Computed values

## Cu2MgIn2S5 (Cm)
BSE on r2SCAN results
X-ray linear dichroism (XLD) at the sulfur K edge: 0.47 Mb
BSE core-exciton binding energy of the first S K-edge peak: -0.8 eV